DFT results

formula, theory, remark, amorphous limit of thermal conductivity (Cahill–Pohl) at 300 K [W/m·K], high-T Cahill-Watson-Pohl minimum thermal conductivity [W/m·K], longitudinal wave velocity [km s⁻¹], shear-wave velocity V_S [km s⁻¹]
"a-Ge–As–Te–Se (21 at.% Ge, 18 at.% As, 47 at.% Te and 14 at.% Se)", r2SCAN+rVV10, a learned potential made the glass; its conductivities tend to be high, 0.26, 0.26, 2.29, 1.26